At the DFT-PBEsol level, ScGaF6 (R-3) shows a unit cell volume (hexagonal axes) of 337.8 Å³ and a number of formula units Z of 3.
According to DFT-r2SCAN, CsCe12O24 (R-3) has a unit cell volume (hexagonal axes, 111 atoms) of 1631 Å³.
At the DFT-PBE level, delta-hafnium(II) hydride shows a unit cell volume (12 atoms) of 105.6 Å³ and a volume per atom of 8.798 Å³.
At the r²SCAN+rVV10 level, SnTaO4 (P2/c) shows a unit cell volume (Z = 4) of 305.0 Å³ and a volume per atom of 12.71 Å³.
According to DFT-HSE06, ZnCdSe2 (Cm) has a unit cell volume (16 atoms) of 415.7 Å³.
At the DFT-PBEsol level, SrAu2 (P6/mmm) shows a unit cell volume of 73.71 Å³ and a number of atoms in the cell of 3.
According to SOGGA, AgCuIn2Te4 (I-42m) has a unit cell volume of 493.3 Å³ and a number of atoms in the cell of 16.
According to DFT-r2SCAN, Am5Ta2O12 (C2/m) has a unit cell volume (38 atoms) of 563.9 Å³.
According to DFT (LDA), W4S3Se4Te (Cm) has a unit cell volume of 468.5 Å³ and a number of formula units Z of 2.
According to DFT-r2SCAN, Ta3W12ReN24 (P-31m) has a unit cell volume (Z = 1) of 440.8 Å³.
At the PET-MAD-S 1.6 (machine-learned potential) level, LiSrSb (P4/nmm) shows a unit cell volume of 166.4 Å³ and a number of atoms in the cell of 6.
At the DFT-PBEsol level, YAlPAs (Cc) shows a unit cell volume of 343.4 Å³, a number of atoms in the cell of 16 and a volume per atom of 21.46 Å³.
At the DFT-PBE level, MgAu3 (I4/mmm) shows a unit cell volume of 284.2 Å³ and a number of formula units Z of 4.
According to PET-OMat-S (machine-learned potential), LaZr2Ru2 (I4/mmm) has a unit cell volume of 227.2 Å³ and a number of formula units Z of 2.
According to DFT-r2SCAN, ScBa2BiO6 (P4/mmm) has a unit cell volume (10 atoms) of 149.5 Å³.
At the DFT-PBEsol level, PbMg5S3Se3 (Cm) shows a unit cell volume of 620.4 Å³ and a number of formula units Z of 2.